Computed values

zinc-blende GaBi (F-43m) by r2SCAN+D4 → total moment μ_tot 0.00 μB per formula unit
Zr2SiO6 (P-1, No. 2) by r2SCAN meta-GGA → total moment μ_tot 0.00 μB per formula unit
CrFeCo3Cu3 (P-4m2, No. 115) by DFT-LDA (remark: another spin order may be lower) → total moment μ_tot 5.89 μB per formula unit
BaLaNiRuO6 (I-4) by DFT (PBEsol) (remark: other calculations of this phase find no net moment) → total moment μ_tot 4.95 μB per formula unit
Bi2FeAlO6 (R3, No. 146) by LAK (remark: not the ground state) → total moment μ_tot 4.96 μB per formula unit
Co2Ti3Sb(PO4)6 (P1) by r2SCAN+U → total moment μ_tot 5.00 μB per formula unit
Ba3RhAg (P21/m, No. 11) by r2SCAN meta-GGA → total moment μ_tot 0.00 μB per formula unit
Hf2WO7 (P4/nmm) by r2SCAN+rVV10 → total moment μ_tot 0.00 μB per formula unit
Tc5Si3 (Pbam, No. 55) by r2SCAN meta-GGA (remark: the magnetic order is undecided) → total moment μ_tot 0.00 μB per formula unit
Hg5W3S6 (P31m, No. 157) by r2SCAN+rVV10 → total moment μ_tot 0.00 μB per formula unit
BaPaO3 (Pm-3m, No. 221) by r2SCAN meta-GGA → total moment μ_tot 0.00 μB per formula unit
ZnCl2 (R-3m) by r2SCAN+rVV10 → total moment μ_tot 0.00 μB per formula unit
Ir4In3GaB2 (C2, No. 5) by r2SCAN meta-GGA → total moment μ_tot 0.00 μB per formula unit
RhPtBeZn (F-43m) by r2SCAN meta-GGA → total moment μ_tot 0.00 μB per formula unit
Ir4Si (Cmmm) by r2SCAN meta-GGA → total moment μ_tot 0.00 μB per formula unit
InAl(PO4)2 (C2/m) by PBE0 → total moment μ_tot 0.00 μB per formula unit